crystal; symmetry; case; method; remark; result
Ti2ZnMgO6; R3; -; DFT (r2SCAN); -; "E above hull 4 meV per atom; E_coh 5.91 eV/atom; ρ_calc 4.55 g/cm³"
CdBeGe2As4; I-4; -2% uniaxial strain along [001]; hybrid DFT (HSE06); -; lowest zone-center optical phonon frequency (negative if imaginary) 71.90 cm-1
MAX-phase Ti2AlN(0001) on a tetragonal GeO2(100) substrate, lattice match 3; -; -; r2SCAN+rVV10; -; "shortest distance across the interface 1.91 Å; interface dipole -0.748 eV"
C10H10F2O4S2; P-1; -; r2SCAN+rVV10; -; "ratio of bulk modulus to shear modulus 1.89; longitudinal elastic wave velocity (v_l) 3.59 km/s; transverse sound velocity 2.00 km/s; v_m 2.23 km/s; Debye temperature (Θ_D) 310 K; amorphous limit of the lattice thermal conductivity 0.92 W m-1 K-1"
Li2NaO9; Imm2; -; HSEsol; -; mean atomic volume 10.1 Å^3/atom
SnAsS3; R-3; on the lattice of SnPS3; r2SCAN+rVV10; -; harmonic average of the effective mass of holes over crystal directions 0.701 m_e
trigonal La2O3(0001) on a cubic VN(100) substrate; -; -; r2SCAN+rVV10; this method missed its lab check; out-of-plane optical permittivity ε_∞,⊥ of the film 4.42
Mg4Te3Se; Pmn21; -; r2SCAN+rVV10; -; heat of formation -1.13 eV/atom